Computed values

We ran r2SCAN on Fe2MgNiTe4 (I-42m) and found that its computed band gap is 0.00 eV. When potassium tetrachloroborate (KBCl4) (I4_1/a) is calculated with r²SCAN+rVV10, the theoretical density is 2.15 g/cm^3 and the cohesive energy of the solid is 3.64 eV per atom. When tantalum phosphide (TaP) (I4_1md) is calculated with PET-OMAD-S (machine-learned potential), the shear modulus (VRH average) is 109.4 GPa, the Young's modulus E in the Hill approximation is 278.0 GPa, the single-crystal elastic constant C11 is 339.6 GPa, the single-crystal elastic constant C12 is 168.5 GPa, the single-crystal elastic constant C13 is 137.9 GPa and the single-crystal elastic constant C33 is 271.4 GPa. When Al10Ir3Os3Re4 (P4mm) is calculated with r2SCAN, the theoretical density is 13.05 g/cm^3, the cohesive energy of the solid is 6.22 eV per atom and the total density of states (TDOS) at EF is 0.26 per eV per atom. We ran r²SCAN+U on F11Rb7V2 (I4/mmm) and found that its max. atomic moment is 2.25 μB, its magnetization is 0.00 T and its magnetic energy difference ΔE = E_other − EFM (lowest-energy other order) is -31 meV per magnetic atom. We ran LDA on Heusler HfNi2Al (Fm-3m) and found that its electronic DOS in a window of about ±0.2 eV centered on the Fermi energy is 0.693 states/eV per atom and its average electron speed at the Fermi level is 4.004 10⁵ m/s. When B2K2O7Sb2 (P-3m1) (gap: HSE06, wavelength: 589, thickness: 500) is calculated with r²SCAN+rVV10 with independent particles and HSE06's gap, at long wavelengths, the n(0) (IPA) is 1.94 and the independent-particle birefringence Δn in the long-wavelength limit is 0.160. We ran r²SCAN+rVV10 on Ga2PbRh3 (P6/mmm) and found that its ΔHf is -0.44 eV per atom.